Simulation summary

| formula | theory | remark | result |
|---|---|---|---|
| Fm-3m ScSe(100) on P42/nmc ZrO2(001) | r2SCAN+rVV10 with HSE06 band edges | this method failed a lab check: a barrier's change between two metals on one substrate | Schottky barrier Φ$_n$ 0.82 eV; Schottky barrier Φ$_p$ 4.87 eV |
| Ni$_2$Ge–N-terminated diamond(100) interface | r2SCAN with HSE06 band edges | this method failed its lab check | Schottky barrier Φ$_n$ 2.83 eV; Schottky barrier Φ$_p$ 2.47 eV |
| Al(110) (Fm$\bar{3}$m)/SrBi$_2$Ta$_2$O$_9$(100) (Cmc2$_1$) interface, fit 2 | r2SCAN+rVV10 with HSE06 band edges | this method failed a lab check: a barrier's change between two metals on one substrate | Schottky barrier Φ$_n$ 0.538 eV; Schottky barrier Φ$_p$ 3.20 eV |
| Fm-3m Cu(111) on P42/ncm AuI(001) | r2SCAN+rVV10 with HSE06 band edges | this method failed a lab check: a barrier's change between two metals on one substrate | Schottky barrier Φ$_n$ 1.21 eV; Schottky barrier Φ$_p$ 0.895 eV |
| Bi(01$\bar{1}$5) (R$\bar{3}$m)/TiCoSb(100) (F$\bar{4}$3m) interface | r2SCAN+rVV10 with HSE06 band edges | this method failed a lab check: a barrier's change between two metals on one substrate | Schottky barrier Φ$_n$ 0.68 eV; Schottky barrier Φ$_p$ 0.72 eV |
| In(101) (I4/mmm)/CdSe(110) (F$\bar{4}$3m) interface | r2SCAN+rVV10 with HSE06 band edges | this method failed a lab check: a barrier's change between two metals on one substrate | Schottky barrier Φ$_n$ 0.0835 eV; Schottky barrier Φ$_p$ 1.31 eV |
| tetragonal V₃B₂ (110) on rhombohedral BaSnF₆ (01-12) | r2SCAN+rVV10 with HSE06 band edges | this method failed a lab check: a barrier's change between two metals on one substrate | Schottky barrier Φ$_n$ 1.07 eV; Schottky barrier Φ$_p$ 6.68 eV |
| Zr$_5$Si$_3$(10$\bar{1}$0) (P6$_3$/mcm)/YNiSb(110) (F$\bar{4}$3m) interface | r2SCAN+rVV10 with HSE06 band edges | this method failed a lab check: a barrier's change between two metals on one substrate | Schottky barrier Φ$_n$ 0.23 eV; Schottky barrier Φ$_p$ 0.17 eV |
| Cu(111) on polar orthorhombic hafnia-type HfO$_2$(110) | r2SCAN+rVV10 with HSE06 band edges | - | Schottky barrier Φ$_n$ 2.81 eV |
| P-6m2 WC(10-10) on Pnma BeAl2O4(100) | r2SCAN+rVV10 with HSE06 band edges | this method failed a lab check: a barrier's change between two metals on one substrate | Schottky barrier Φ$_n$ 5.52 eV; Schottky barrier Φ$_p$ 2.89 eV |
| LaPd$_3$(111) (Pm$\bar{3}$m)/Ba$_2$TiSi$_2$O$_8$(100) (P4bm) interface | r2SCAN+rVV10 with HSE06 band edges | this method failed a lab check: a barrier's change between two metals on one substrate | Schottky barrier Φ$_n$ 1.16 eV; Schottky barrier Φ$_p$ 4.70 eV |
| Sm–ZnTe(110) interface | r2SCAN with HSE06 band edges | this method failed a lab check: a barrier's change between two contacts on one III–V crystal; this method failed a lab check: a barrier's change between two nitrides or other such compounds on Si or Ge; 4f levels left out | Schottky barrier Φ$_n$ 0.83 eV; Schottky barrier Φ$_p$ 1.12 eV |